r2SCAN meta-GGA run on Hf4Mo4B16H [P3m1, #156] finished: unit cell volume = 225.2 Å³, number of formula units Z = 1
DFT-LDA run on SrIrAs [P63/mmc] finished: unit cell volume (Z = 2) = 132.6 Å³, volume per atom = 22.11 Å³
r2SCAN meta-GGA run on Zr7N8 [P-1, #2] finished: unit cell volume = 189.8 Å³, number of atoms in the cell = 15
r2SCAN meta-GGA run on LaNi3PdGa [P2/m, #10] finished: unit cell volume = 92.88 Å³, number of atoms in the cell = 6
r2SCAN+SOC run on PdSbF6 [Fm-3m, #225] finished: unit cell volume = 603.7 Å³, number of formula units Z = 4
PET-OMAD-S (machine-learned potential) run on Hf3ZrPd4Ge4 [Cm, #8] finished: unit cell volume = 410.7 Å³, number of atoms in the cell = 24, volume per atom = 17.11 Å³
r2SCAN meta-GGA run on Cd2AuGaTe4 [I-42m, #121] finished: unit cell volume (16 atoms) = 520.0 Å³
r2SCAN meta-GGA run on Zn2Hf4N3 [P-3m1] finished: unit cell volume (Z = 1) = 123.7 Å³
r2SCAN meta-GGA run on ZrIBr [R3m] finished: unit cell volume (hexagonal axes) = 263.8 Å³, number of formula units Z = 3, volume per atom = 29.31 Å³
rVV10 run on GeCrTe3 [R-3, #148] finished: unit cell volume (hexagonal axes, Z = 6) = 869.5 Å³
r2SCAN meta-GGA run on HgSn3Te3Se [Amm2] finished: unit cell volume = 504.4 Å³, number of formula units Z = 2
HSE06 hybrid DFT run on Y3CoZn2 [P4/mmm, #123] finished: unit cell volume (Z = 1) = 133.9 Å³